Calculated properties

[r2SCAN meta-GGA] HfSrAs₂ (R-3m): absorption cross section per unit volume of a small sphere in water from 400 to 700 nm = 17 μm²/μm³, absorption cross section per unit volume of a small sphere in water from 700 to 1350 nm = 3.5 μm²/μm³
[r2SCAN meta-GGA] švenekite (CaH₄As₂O₈): avg. Bader charge (Ca) = 1.69 e, avg. Bader charge (H) = 0.65 e, avg. Bader charge (As) = 2.83 e, avg. Bader charge (O) = -1.25 e
[r2SCAN meta-GGA] Ti2C (P-3m1): avg. Bader charge (Ti) = 1.05 e, avg. Bader charge (C) = -2.11 e
[GGA-PBEsol] CeTeCl (P4/nmm): net spin moment = 0.33 Bohr magnetons per atom